Within PBEsol+D3, cubic Mg₃HgTe₄ [#215] is found to have a volume of the unit cell of 260.6 Å³ and a number of formula units Z of 1.